Calculated properties

r²SCAN shifted to the HSE06 gap predicts that Sc6AtO12 [R-3] has a direct-transition absorption coefficient α(589 nm) of 0.00 per μm. r²SCAN+rVV10 shifted to the HSE06 gap predicts that cubic NpFr2I6 [Fm-3m] has a direct-transition absorption coefficient α(589 nm) of 0.00 per μm and an ideal solar cell efficiency η (thickness L = 0.5 μm, direct absorption) of 16.7 %.